When Mn$_2$Fe$_4$CoNi$_5$ in Pmm2 is calculated with HSE06 hybrid DFT, the density of states N(E) averaged over approximately E$_F$ ± 0.4 eV is 0.378 states/eV per atom, the electron spin polarization in an energy window around E$_F$ is -43.62 % and the largest local magnetic moment (spin contribution) is 3.753 μB.
We ran r2SCAN meta-GGA on Na$_3$Y$_3$TcO$_8$ in R$\bar{3}$m and found that its main component V$_{zz}$ of the EFG tensor at Tc is 2.20 ×10²¹ V/m², its Tc quadrupolar asymmetry parameter η$_Q$ is 0.01, its absolute value of the nuclear quadrupole coupling constant of technetium is 6.85 MHz and its maximum technetium nuclear quadrupole resonance (NQR) frequency is 1.14 MHz.
When La$_5$AuGa$_2$ in I4/mcm is calculated with r2SCAN meta-GGA, the electronic density of states at the Fermi level N(E$_F$) is 0.92 per eV per atom.
We ran r2SCAN+rVV10 on monoclinic TaAs$_2$(20$\bar{1}$) grown on tetragonal AlInP$_2$(100) [zincblende (110)] and found that its shortest interfacial contact distance is 2.30 Å and its interface dipole (ID) is 0.69 eV.
When Cu$_2$V$_3$(P$_5$TeO$_{20}$)(PO$_4$) in P1 is calculated with r2SCAN+U, the main component V$_{zz}$ of the EFG tensor at Te is -31.0 ×10²¹ V/m² and the Te quadrupolar asymmetry parameter η$_Q$ is 0.04.
We ran r2SCAN+D4 on Sb$_2$OTe$_2$ in R$\bar{3}$m and found that its net magnetization is 0.00 Bohr magnetons per atom.
When Ca$_6$Ni$_5$O$_{15}$ in P2$_1$ is calculated with r2SCAN+U (remark: without LO-TO splitting), the highest phonon wavenumber at q = 0 (without LO–TO splitting) is 679 cm-1.
When zirconium replacing lutetium in tetragonal scheelite lutetium orthoniobate (Δμ at the growth limit of lowest defect ΔH$_f$) is calculated with r2SCAN with HSE06 band edges (remark: further charges may be stable), the E$_{form}$ (E$_F$ at midgap) is -1.17 eV.
When Ir$_3$Ga$_7$ in Im$\bar{3}$m is calculated with r2SCAN meta-GGA (remark: metallic, and in good metals electrons carry most of the heat), the ratio of bulk modulus to shear modulus is 3.00, the longitudinal acoustic velocity is 4.28 km s⁻¹, the shear wave velocity is 2.06 km s⁻¹, the average sound velocity is 2.31 km s⁻¹, the Θ$_D$ is 268 K and the minimal lattice thermal conductivity (k$_{min}$) is 0.71 W/mK.
We ran r2SCAN meta-GGA on 155Gd Mössbauer spectroscopy of gadolinium monosilicide (GdSi) in Pnma and found that its Gd isomer shift relative to the SmPd$_3$ source is 0.46 mm/s, its Gd quadrupole interaction eQV_zz is -1.96 mm/s, its main component V$_{zz}$ of the EFG tensor at Gd is -4.46 ×10²¹ V/m² and its Gd quadrupolar asymmetry parameter η$_Q$ is 0.10.
When Mg2OSe in Pmmn is calculated with r2SCAN meta-GGA, the per-axis rms displacement of Mg atoms from equilibrium at 0 K is 0.056 Å, the per-axis rms displacement of O atoms from equilibrium at 0 K is 0.053 Å and the per-axis rms displacement of Se atoms from equilibrium at 0 K is 0.041 Å.
When PdPtS2 in Pmmm is calculated with r2SCAN meta-GGA, the rms displacement of Pd along the a axis at 298 K is 0.083 Å, the RMS atomic displacement (Pd, b axis, 298 K) is 0.094 Å, the u$_{rms}$ of Pd along c at 298 K is 0.071 Å, the rms displacement of Pt along the a axis at 298 K is 0.095 Å, the RMS atomic displacement (Pt, b axis, 298 K) is 0.074 Å and the u$_{rms}$ of Pt along c at 298 K is 0.070 Å.
We ran HSE06 hybrid DFT on Ba$_2$AgSb$_3$ in Fmmm and found that its calculated band gap with SOC is 0.00 eV.
We ran r2SCAN with HSE06 band edges on lithium replacing zinc in spinel zinc gallium oxide (Δμ at the growth limit of lowest defect ΔH$_f$) and found that its E$_{form}$ (E$_F$ at midgap) is 0.89 eV.
We ran r2SCAN meta-GGA on Ag$_5$Zn$_4$In in P4/mmm and found that its atomic volume is 16.4 Å³ per atom.
When CrMn$_2$Al(110) surface in P4/mmm (4.0 Å thick film) is calculated with r2SCAN meta-GGA (remark: doubtful), the density of states N(E) averaged over approximately E$_F$ ± 0.2 eV is 0.564 states/eV per atom, the electron spin polarization in an energy window around E$_F$ is -13.29 % and the largest local magnetic moment (spin contribution) is 3.239 μB.